DFT results

Crystal; Symmetry; Functional; Result
hexagonal HfRuP; P-62m; HSE06; conventional cell volume (9 atoms) 132.9 Å³
monoclinic K3NaN4F2; Cm; r2SCAN; "volume of the conventional unit cell 335.7 Å³; number of formula units Z 2"
orthorhombic LaNiSi2; Cmcm; SevenNet-0 (machine-learned potential); "conventional cell volume 288.9 Å³; number of atoms in the cell 16"
orthorhombic Y4As3S; Cmmm; r2SCAN; "volume of the unit cell 381.2 Å³; number of atoms in the cell 16"